First-principles data

Nb5GaSn2 (space group I4/mcm) | DFT (r2SCAN) | elastic stiffness constant C$_{11}$ 310 GPa | elastic stiffness constant C$_{12}$ 107 GPa | elastic stiffness constant C$_{13}$ 95.4 GPa | elastic stiffness constant C$_{33}$ 300 GPa | elastic stiffness constant C$_{44}$ 66.4 GPa | elastic stiffness constant C$_{66}$ 90.4 GPa
Cs$_{2}$LiY(BH$_{4}$)$_{6}$ (space group Fm$\bar{3}$), p-type transport | HSE06 + SOC | max. power factor/τ (T = 300 K) 18 ×10¹⁰ W/(m K² s) | max. power factor/τ (T = 600 K) 38 ×10¹⁰ W/(m K² s) | max. power factor/τ (T = 900 K) 50 ×10¹⁰ W/(m K² s)
amorphous Si34Y28Ta27Al11 oxide | a learned potential | mass per unit volume 4.747 g/cm^3 | number density (ρ$_{N}$) 71.632 atoms/nm³ | average cation coordination 5.209
Rb$_{2}$AgCl$_{3}$ (space group Pnma), (100) surface, top layer Rb, then Cl (out of AgCl), Rb, Cl, Ag (out of AgCl) and Cl, from the bulk band edges | r2SCAN+rVV10 | surface ionization energy 4.38 eV
NiGa$_{2}$ (space group I4/mmm) | DFT (r2SCAN) | ρ$_{a}$(300 K) 8.7 μΩ-cm | resistivity ρ$_{c}$ at T = 300 K 12 μΩ-cm
CaGa (space group Cmcm), (010) surface | DFT (r2SCAN) | surface energy per unit area 0.53 J/m²
ordered Sn$_{0.5}$Ge$_{0.5}$Se (space group C2) | DFT (r2SCAN) | formation energy per atom -0.28 eV/atom
Ho$_{4}$PdGa$_{12}$ (space group Im$\bar{3}$m) | DFT (r2SCAN) | NN Pd–Ga separation 2.54 Å | closest Ga–Ga contact distance 2.75 Å | NN Ho–Ga separation 3.02 Å